First-principles data

compound; space group; method; result
La6PaO12; R-3, rhombohedral; r2SCAN; "Vzz(La) -9.85 ×10²¹ V/m²; asymmetry parameter η of the La EFG tensor 0.91; La quadrupolar coupling magnitude 49.1 MHz; maximum lanthanum nuclear quadrupole resonance (NQR) frequency 9.57 MHz"
Zr4CuAs; P4/mcc, tetragonal; r2SCAN; volume per atom 19.5 Å³/atom